First-principles data

1. CaYMn4Ge4 in P4/mmm, no. 123: r2SCAN energy above hull 1 meV/atom, cohesive energy 4.01 eV/atom, states at Fermi level 0.28 per eV per atom, unenhanced Sommerfeld coefficient 6.7 mJ/(mol K²), density 5.74 g/cm³
2. Sc5Mg2Pd2Au in P4/mbm, no. 127: r2SCAN energy above hull 43 meV/atom, cohesive energy 4.08 eV/atom, states at Fermi level 0.57 per eV per atom, unenhanced Sommerfeld coefficient 13.3 mJ/(mol K²), density 5.30 g/cm³, formation energy with spin-orbit coupling -0.569 eV/atom